Simulation summary

Formula, Symmetry, System, Method, Remark, Result
alpha-BaZn2As2, "Pnma, orthorhombic", electrons in the conduction band, HSE06+SOC, -, maximum S²σ/τ at 600 K for abs(S) ≥ 100 μV/K 11 ×10¹⁰ W/(m K² s); maximum S²σ/τ at 900 K for abs(S) ≥ 100 μV/K 23 ×10¹⁰ W/(m K² s)
FeRuTe4, P2/m, electrons, r2SCAN+SOC, "The undoped crystal's own electrons and holes change the coefficient by 10 μV/K or more up to 10¹⁹ per cm³ at 600 K and up to 10²⁰ at 900 K, and the second set's often at heavier doping and lower temperature too. Those values, of which some even have their sign reversed, hang on the gap, and on giving electrons and holes the same relaxation time. r2SCAN usually makes a gap too narrow", max. power factor/τ (T = 300 K) 17 ×10¹⁰ W/(m K² s); max. power factor/τ (T = 600 K) 54 ×10¹⁰ W/(m K² s); max. power factor/τ (T = 900 K) 83 ×10¹⁰ W/(m K² s)
strontium calcium magnesium arsenide (SrCaMgAs2), "Cmc2_1, orthorhombic", electrons in the conduction band, HSE06+SOC, -, max. power factor/τ (T = 300 K) 3.6 ×10¹⁰ W/(m K² s); max. power factor/τ (T = 600 K) 12 ×10¹⁰ W/(m K² s); max. power factor/τ (T = 900 K) 23 ×10¹⁰ W/(m K² s)
PbTi4(PO4)6, "R-3, rhombohedral", electrons in the conduction band, r2SCAN+SOC, "The electrons are so heavy that they may hop rather than move in bands, which the calculation assumes", max. power factor/τ (T = 300 K) 3.0 ×10¹⁰ W/(m K² s); max. power factor/τ (T = 600 K) 3.9 ×10¹⁰ W/(m K² s); max. power factor/τ (T = 900 K) 3.9 ×10¹⁰ W/(m K² s)